{"compound": "ZnAlSbTe", "space_group": "R3m", "method": "DFT (PBEsol)", "volume of the conventional unit cell (hexagonal axes) [Å³]": 341.7, "number of atoms in the cell": 12, "volume per atom [Å³]": 28.48}
{"compound": "ZrCu2Zn", "space_group": "Fm-3m", "method": "DFT (PBE)", "volume of the conventional unit cell (Z = 4) [Å³]": 240.6}
{"compound": "hexagonal GeSb2Te4", "space_group": "R-3m", "method": "r2SCAN+rVV10", "volume of the conventional unit cell (hexagonal axes) [Å³]": 650.2, "number of formula units Z": 3}
{"compound": "monoclinic Tb2Ta3Si4", "space_group": "P21/c, #14", "method": "r2SCAN meta-GGA", "volume of the conventional unit cell (Z = 2) [Å³]": 320.6, "volume per atom [Å³]": 17.81}
{"compound": "pyrite-type SnO2", "space_group": "Pa-3", "method": "MS1", "volume of the conventional unit cell [Å³]": 134.5, "number of atoms in the cell": 12, "volume per atom [Å³]": 11.21}
{"compound": "hexagonal CsZnP", "space_group": "P-6m2, #187", "method": "MS1", "volume of the conventional unit cell [Å³]": 85.94, "number of formula units Z": 1}
{"compound": "hexagonal Zr2AlN", "space_group": "P63/mmc, #194", "method": "DFT (PBEsol)", "volume of the conventional unit cell (Z = 2) [Å³]": 128.6}
{"compound": "AgCuZnAl", "space_group": "P4mm", "method": "MS-PBEl", "volume of the conventional unit cell [Å³]": 56.81, "number of formula units Z": 1}
{"compound": "orthorhombic Fe4O5", "space_group": "Cmcm, #63", "method": "r2SCAN+D3", "volume of the conventional unit cell (36 atoms) [Å³]": 348.8}
{"compound": "cubic Ni16Ti7SbO32", "space_group": "P-43m, #215", "method": "DFT (PBEsol)", "volume of the conventional unit cell (56 atoms) [Å³]": 571.2}
{"compound": "monoclinic KLaHf2O6", "space_group": "C2/m, #12", "method": "r2SCAN meta-GGA", "volume of the conventional unit cell (Z = 2) [Å³]": 374.1, "volume per atom [Å³]": 18.70}
{"compound": "cubic MnNiRuSi", "space_group": "F-43m, #216", "method": "r2SCAN meta-GGA", "volume of the conventional unit cell (16 atoms) [Å³]": 196.5}
{"compound": "trigonal PtAl", "space_group": "P3m1, #156", "method": "WC", "volume of the conventional unit cell (6 atoms) [Å³]": 91.02}
{"compound": "rhombohedral Pb6SnSSe6", "space_group": "R3m, #160", "method": "MACE-MPA-0 (machine-learned potential)", "volume of the conventional unit cell (hexagonal axes) [Å³]": 1235, "number of formula units Z": 3}
{"compound": "ThRhSi3", "space_group": "I4mm", "method": "r2SCAN meta-GGA", "volume of the conventional unit cell [Å³]": 175.6, "number of atoms in the cell": 10}
{"compound": "tetragonal Ti3Co4Al", "space_group": "P4/mmm, #123", "method": "r2SCAN meta-GGA", "volume of the conventional unit cell [Å³]": 102.8, "number of atoms in the cell": 8}
{"compound": "hexagonal YCuSn", "space_group": "P63mc, #186", "method": "DFT (PBEsol)", "volume of the conventional unit cell (Z = 2) [Å³]": 124.8}
{"compound": "Ta6SnPb", "space_group": "Pm-3", "method": "PET-OMat-S (machine-learned potential)", "volume of the conventional unit cell [Å³]": 152.7, "number of atoms in the cell": 8}
{"compound": "trigonal yttrium oxytelluride (Y2O2Te)", "space_group": "P-3m1, #164", "method": "r2SCAN meta-GGA", "volume of the conventional unit cell (Z = 1) [Å³]": 95.05, "volume per atom [Å³]": 19.01}
{"compound": "orthorhombic Nb4VCr", "space_group": "Amm2, #38", "method": "r2SCAN meta-GGA", "volume of the conventional unit cell (Z = 2) [Å³]": 194.1, "volume per atom [Å³]": 16.18}
{"compound": "trigonal platinum monogermanide (PtGe)", "space_group": "P3m1, #156", "method": "LAK", "volume of the conventional unit cell [Å³]": 118.4, "number of atoms in the cell": 6}
{"compound": "cubic Nb6InPb", "space_group": "Pm-3, #200", "method": "rev-vdW-DF2", "volume of the conventional unit cell [Å³]": 154.0, "number of atoms in the cell": 8}
{"compound": "monoclinic Li2InSbS4", "space_group": "P2/m, #10", "method": "r2SCAN meta-GGA", "volume of the conventional unit cell [Å³]": 157.0, "number of formula units Z": 1, "volume per atom [Å³]": 19.62}
{"compound": "tetragonal ZnIn2GeO6", "space_group": "P4/mmm, #123", "method": "r2SCAN meta-GGA", "volume of the conventional unit cell [Å³]": 108.9, "number of atoms in the cell": 10}
{"compound": "tetragonal Ti5Te4", "space_group": "I4/m, #87", "method": "DFT (PBE)", "volume of the conventional unit cell [Å³]": 388.0, "number of formula units Z": 2}
{"compound": "ZrV3", "space_group": "P4/nmm", "method": "AM05", "volume of the conventional unit cell [Å³]": 123.9, "number of atoms in the cell": 8}
{"compound": "orthorhombic ScVAl", "space_group": "Imma, #74", "method": "r2SCAN meta-GGA", "volume of the conventional unit cell (Z = 4) [Å³]": 217.8, "volume per atom [Å³]": 18.15}
{"compound": "tetragonal VGa3", "space_group": "I4/mmm, #139", "method": "HSE06 hybrid DFT", "volume of the conventional unit cell [Å³]": 115.2, "number of atoms in the cell": 8}
{"compound": "triclinic NaF2(BF4)", "space_group": "P-1, #2", "method": "r2SCAN meta-GGA", "volume of the conventional unit cell [Å³]": 210.2, "number of formula units Z": 2}
{"compound": "Li3PtGaGe", "space_group": "P3m1", "method": "r2SCAN meta-GGA", "volume of the conventional unit cell (6 atoms) [Å³]": 84.60, "volume per atom [Å³]": 14.10}
{"compound": "tetragonal Ru3PtPdSi5", "space_group": "P4mm, #99", "method": "DFT (PBE)", "volume of the conventional unit cell (10 atoms) [Å³]": 134.1}
{"compound": "orthorhombic ZrHfSi2", "space_group": "Pmmm, #47", "method": "DFT-LDA", "volume of the conventional unit cell [Å³]": 67.21, "number of atoms in the cell": 4}